First-principles data

compound & space group & functional & result \\
\hline
intermetallic SrCaIrGa & R3m, no. 160 & r²SCAN+rVV10 & Re(ε) at 633 nm 0.07; ε$_2$ at 633 nm 11 \\
TiSnSe$_3$ (titanium tin selenide) & Pnma, no. 62 & r²SCAN+rVV10 shifted to the HSE06 gap & calculated blueshift of the absorption onset from the bandgap 0.17 eV; direct absorption onset at α = 10 μm⁻¹ 1.25 eV; direct absorption coefficient at 589 nm 46 per μm; photovoltaic efficiency limit of a 0.5 μm film from direct optical transitions 17.4 % \\
Y$_3$RhGa$_3$Ge$_2$ (yttrium rhodium gallium germanide) & P$\bar{6}$2m, no. 189 & r²SCAN & Re(ε) at 633 nm 8.6; ε$_2$ at 633 nm 22 \\
intermetallic ScIrAu$_2$ & P4/mmm, no. 123 & r²SCAN & DOS(E$_F$) 0.17 per eV per atom \\